Simulation summary

At the r2SCAN meta-GGA level, TaV<sub>5</sub>N<sub>3</sub> [Cm, monoclinic] shows a mean distance from Ta to its 3 nearest neighbours of 2.090 Å and a mean distance from V to its 3 nearest neighbours of 2.002 Å.